| Formula | Space group | Theory | Remark | Result |
|---|---|---|---|---|
| C7H14ClNO6 | P-1 | r2SCAN+rVV10 | - | ΔE_hull 231 meV atom⁻¹; crystal binding energy relative to isolated atoms 4.33 eV atom⁻¹; mass per unit volume 1.55 g/cm^3 |
| olivine-type Er₂ZnS₄ | - | r2SCAN | 4f levels left out | ΔE_hull 13 meV atom⁻¹; mass per unit volume 5.37 g/cm^3 |